Simulation summary

r2SCAN+rVV10 predicts that C36H38 [P-1] has a hull distance of 142 meV per atom, a cohesive energy of 4.97 eV/atom and a ρ_calc of 1.26 g/cc.

r2SCAN+rVV10 with HSE06 band edges gives I-4 ZnIn2Te4(100) on I4/mcm SrS2(001) a barrier height for holes going from the film to the substrate of -0.0728 eV and a barrier height for electrons going from the substrate to the film of -1.00 eV.